First-principles data

Crystal  Symmetry  System  lab value  Functional  Remark  Result
a-DyInO3/Si heterojunction  -  -  -  r²SCAN  a learned potential made the glass; this method failed its lab check  dielectric film density 7.558 g/cm^3; gate dielectric optical permittivity ε_opt 4.059
YScCu4 intermetallic  F-43m, #216  (3 3 1) surface plane  -  r²SCAN  -  surface formation energy 1.37 J/m2
Fe2ZrAl intermetallic  Pmma, #51  -  -  r²SCAN  -  DOS(E_F) 0.59 per eV per atom
rubidium silver chromium oxide RbAgCrO4  P31c, #159  -  -  r²SCAN  -  zz component of the Rb electric-field-gradient tensor in its principal axis system -5.17 ×10²¹ V/m²; asymmetry parameter of the electric field gradient at Rb 0.00; absolute value of eQV_zz/h at the rubidium nucleus 16.7 MHz; frequency of the uppermost Rb NQR line 8.35 MHz; zz component of the Ag electric-field-gradient tensor in its principal axis system 7.32 ×10²¹ V/m²; asymmetry parameter of the electric field gradient at Ag 0.00
lithium chromium uranium selenide Li2CrUSe4  P2/m, #10  -  -  r²SCAN  -  absolute local spin moment on Cr including SOC 3.46 Bohr magnetons; absolute local spin moment on U including SOC 2.12 Bohr magnetons; total spin magnetization with SOC 5.90 μB per formula unit
Ga3As2Sb  R3, #146  neutral Sb interstitial, 24-atom supercell, elemental reference states  -  AM05  doubtful: it includes the strain energy of another functional's geometry  ΔE_f 3.35 eV
L10 MnAl  -  -  -  GGA-PBEsol  -  resistivity ρ_a at room temperature 14 uOhm cm; ρ_c(300 K) 15 uOhm cm
chalcopyrite LiInTe2  -  -  static permittivity = 7.9 (tetragonal)  GGA-PBEsol  -  static dielectric constant 10.0
monoclinic benzene (C6H6)  -  at 3 GPa  -  rVV10  doubtful  hole effective mass (harmonic mean over directions) 1.913 mₑ
C12H15Cl2NO4  P-1, #2  -  -  HSE06  -  theoretical minimum direct band gap 4.84 eV; theoretical band gap including spin-orbit coupling 4.84 eV
CsAgPu2S4  Cmcm  -  -  HSE06  -  theoretical minimum direct band gap 1.56 eV
indium gallium zinc oxide InGaZnO4  P2/m, #10  vacancy–N complex (V_{O}–N_{O}), modeled as an ordered alloy  -  PBE0  -  (+2/+1) charge transition level above the VBM 1.41 eV; (+1/−1) charge transition level above the VBM 3.25 eV
Gd4ZrO4Se4  C2/m, #12  -  -  r²SCAN  -  theoretical minimum direct band gap 1.38 eV
La4Sn2N  I4/mmm  -  -  r²SCAN  -  bulk modulus B 63 GPa
calcium nickel cobalt nitride Ca2NiCoN2  Pmmm, #47  -  -  r²SCAN  -  energy above the ground-state hull 0.0 meV atom⁻¹; energy of cohesion 4.59 eV per atom; density 4.23 g/cm^3
InGaAlVAs4  Pm, #6  +2.4% [100] uniaxial strain  -  r²SCAN+D3(BJ)  -  maximum site-projected spin moment 1.919 Bohr magnetons; strain energy per atom 3.656 meV atom⁻¹; σ_uniaxial (tensile > 0) 2.056 GPa
K2AgSb3O9  Pn-3, #201  O interstitial, at the defect's most favorable μ limit  -  r²SCAN with HSE06 band edges  further charges may be stable  defect formation energy at the valence band maximum (q = +1) 1.89 eV; defect formation energy at the valence band maximum (q = 0) 2.90 eV; defect formation energy at the valence band maximum (q = -1) 4.18 eV; defect formation energy at the valence band maximum (q = -2) 7.43 eV
Ba2AgGe2Si  Fmmm, #69  -  -  r²SCAN  -  intensity reflection coefficient at 450 nm 39 %; intensity reflection coefficient at 550 nm 44 %; intensity reflection coefficient at 633 nm 42 %; intensity reflection coefficient at 650 nm 42 %
barium lead manganese selenide BaPbMnSe3  Cmcm, #63  -  -  r²SCAN  -  T_MF 136 K; Θ_CW -169 K; magnon bandwidth 16 meV; largest spin-wave velocity 10 km s⁻¹; magnon velocity (minimum) 0.36 km s⁻¹
Tl2CeAg2Te4  C2/m  -  -  r²SCAN+rVV10  -  volume per atom 30.3 Å³ per atom
Rb3Sc3TiSe8  R-3m  -  -  r²SCAN+rVV10  -  formation enthalpy -1.75 eV per atom
Te  R-3  F on Te's site, in the growth that favours it most  -  r²SCAN+rVV10 with HSE06 band edges  -  formation energy (E_F = E_g/2) 0.78 eV
cubic ZnSe(110) on a tetragonal CuInS2(110) substrate  -  -  -  HSE06  -  VBO (film − the substrate) -0.42 eV
Cu2Sb-type MnAlGe  P4/nmm  -  -  r²SCAN  -  interband part of Im ε(ω) at a photon energy of 3 eV 17; interband part of Im ε(ω) at a photon energy of 5 eV 14